Computed values

## CdGaSbTe (R3m), temperature: 300
DFT-HSE06 results
κ$_{L}$ along the highest-κ$_{L}$ direction (BTE, HSE06, 300 K): 8.64 W/(m K)
isotropic average of κ$_{l}$ at 300 K in the absence of isotopic disorder (HSE06 Boltzmann transport calculation): 8.18 W/(m K)
relative weight of the four-phonon channel in the scattering of phonons that carry heat, from HSE06-based Boltzmann transport at 300 K: 18.0 %
thermal-conductivity-weighted median phonon mean free path at 300 K from HSE06 BTE calculations: 65.2 nm
phonon thermal conductivity along a at 300 K from the BTE with HSE06 force constants: 8.64 W/(m K)
phononic thermal conductivity κ$_{ph}$ parallel to the crystallographic b axis at 300 K from the BTE at the HSE06 level: 8.64 W/(m K)

## beryllium nickel oxide (Be$_{2}$NiO$_{3}$) (P4$_{2}$/mmc), temperature: 300
DFT-HSE06 results
κ$_{L}$ along the highest-κ$_{L}$ direction (BTE, HSE06, 300 K): 167.51 W/(m K)
isotropic average of κ$_{l}$ at 300 K in the absence of isotopic disorder (HSE06 Boltzmann transport calculation): 142.15 W/(m K)
relative weight of the four-phonon channel in the scattering of phonons that carry heat, from HSE06-based Boltzmann transport at 300 K: 2.5 %
thermal-conductivity-weighted median phonon mean free path at 300 K from HSE06 BTE calculations: 85.1 nm
phonon thermal conductivity along a at 300 K from the BTE with HSE06 force constants: 167.51 W/(m K)
phononic thermal conductivity κ$_{ph}$ parallel to the crystallographic b axis at 300 K from the BTE at the HSE06 level: 167.51 W/(m K)